{"formula": "ZrSi2O6", "sg": "C2/c", "case": "(100) surface", "xc": "DFT-r2SCAN", "specific surface energy [J m-2]": 1.4}
{"formula": "MnInTiSe3", "sg": "P21/m", "xc": "DFT-r2SCAN", "distance between the nearest manganese and selenium atoms [Å]": 2.46, "distance between the nearest titanium and selenium atoms [Å]": 2.61, "distance between the nearest indium and selenium atoms [Å]": 3.13}